DFT results

TaW₂Mo₈ [C2/m, No. 12], (110) face, 8.3 Å film | HSE06 | mean density of states in a window of roughly ±0.2 eV centred on EF: 0.651 states/eV per atom
L12 PtCu₃, +2% uniaxial strain along [110] | r²SCAN | mean density of states in a window of roughly ±0.2 eV centred on EF: 0.439 states/eV per atom | average band velocity magnitude at EF: 6.043 10⁵ m/s | E(ε) − E(0): 2.491 meV per atom | σ_uniaxial (tensile > 0): 3.077 GPa
W₂Pt₃ [I4/mmm, No. 139], on the lattice of V2Pt3 | r²SCAN | mean density of states in a window of roughly ±0.2 eV centred on EF: 0.743 states/eV per atom
WCr, (001) thin film, about 12 Å thick, with Ta for the outermost W | LDA | mean density of states in a window of roughly ±0.2 eV centred on EF: 1.224 states/eV per atom